DFT results

r2SCAN+rVV10 gives Fr2AgAsBr6 (Fm-3m) an enthalpy of formation of -1.1 eV atom⁻¹.